Calculated properties

r2SCAN+rVV10 gives Mo2TiSe2S4 (P3m1) a 3p orbital population per S atom (occupied states) of 4.3 and a band center ε_3p − EF of occupied S states of -3.91 eV.

r2SCAN meta-GGA predicts that SnGa2Ir2RhY3 (Amm2) has a 5p orbital population per Sn atom (occupied states) of 2.7 and a band center ε_5p − EF of occupied Sn states of -3.27 eV.

r2SCAN+rVV10 gives AuK2Br2Cl2 (Fmmm) a 3p orbital population per K atom (occupied states) of 6.0, a mean energy of the filled potassium 3p states measured from the valence band edge of -13.18 eV, a 5d orbital population per Au atom (occupied states) of 9.4, a mean energy of the filled gold 5d states measured from the valence band edge of -3.87 eV, a 4p orbital population per Br atom (occupied states) of 5.5 and a mean energy of the filled bromine 4p states measured from the valence band edge of -2.49 eV.

r2SCAN meta-GGA predicts that NiPS (Pmn21) has a 3d orbital population per Ni atom (occupied states) of 8.7, a band center ε_3d − EF of occupied Ni states of -3.10 eV, a 3p orbital population per P atom (occupied states) of 3.4, a band center ε_3p − EF of occupied P states of -4.75 eV, a 3p orbital population per S atom (occupied states) of 4.5 and a band center ε_3p − EF of occupied S states of -4.97 eV.

r2SCAN+rVV10 predicts that C12H4Cl3O5S5 (P-1) has a 3p orbital population per S atom (occupied states) of 3.2, a mean energy of the filled sulfur 3p states measured from the valence band edge of -5.18 eV, a 3p orbital population per Cl atom (occupied states) of 4.9 and a mean energy of the filled chlorine 3p states measured from the valence band edge of -4.45 eV.

r2SCAN+rVV10 predicts that PuSe2IBr (P-1) has a 6d orbital population per Pu atom (occupied states) of 2.3, a 5f orbital population per Pu atom (occupied states) of 5.1, a mean energy of the filled plutonium 5f states measured from the valence band edge of -1.27 eV, a 4p orbital population per Se atom (occupied states) of 4.1, a mean energy of the filled selenium 4p states measured from the valence band edge of -2.35 eV and a 5p orbital population per I atom (occupied states) of 5.1.

r2SCAN meta-GGA predicts that Ni10HfLa (Pmmm) has a 3d orbital population per Ni atom (occupied states) of 8.8 and a band center ε_3d − EF of occupied Ni states of -2.04 eV.

r2SCAN meta-GGA gives AgBaGe (Pmma) a 5p orbital population per Ba atom (occupied states) of 6.0, a band center ε_5p − EF of occupied Ba states of -13.92 eV, a 4d orbital population per Ag atom (occupied states) of 9.9, a band center ε_4d − EF of occupied Ag states of -4.89 eV, a 4s orbital population per Ge atom (occupied states) of 1.6 and a band center ε_4s − EF of occupied Ge states of -8.35 eV.